compound & symmetry & case & theory & electronic heat capacity coefficient γ [mJ/(mol K²)] \\
\hline
Sc$_{4}$Co$_{6}$InGa & P$\bar{3}$m1 & - & PBEsol+DMFT & 50.48 \\
Ni$_{2}$AuIn$_{4}$ & - & slab model of the (10$\bar{1}$1) surface, approximately 7 Å thick, indexed in the unit cell of the ordered structure & PBEsol+DMFT & 10.290 \\